| crystal | space group | theory | hole mass in the heaviest direction [m_e] | hole density of states mass [m_e] | effective density of valence states at 300 K [per cm³] |
|---|---|---|---|---|---|
| tetragonal BiCuOTe | No. 129 | HSE06 + SOC | 0.94 | 0.53 | 9.6e+18 |